DFT results

1. Co₆BGa₂ in P6̄2m, spins alternating (0001) planes: PBEsol atomic volume 10.4 Å³/atom
2. ErAu₂ in I4/mmm: r2SCAN real dielectric function ε_1(633 nm) 3.8, optical dielectric constant (imaginary part, 633 nm) 25
3. sinoite (disilicon dinitride oxide), missing silicon atom (v_Si): HSE06 (remark: v_Si can rearrange into a lower defect) spin magnetic moment in the 0 charge state 0 μ_B
4. TiMo₃ in Fm3̄m: LDA atomic volume 14.9 Å³/atom